Calculations on Os3As2P4 (#58) with DFT-HSE06 yield a calculated bandgap of 1.26 eV.